Calculated properties

BEEF-vdW predicts that Ba₃Mn₂S₆ (No. 139) (opposite spins on successive (110) layers) (remark: doubtful: it includes the strain energy of another functional's geometry) has a ΔE vs. FM start of 190.5 meV per Mn atom.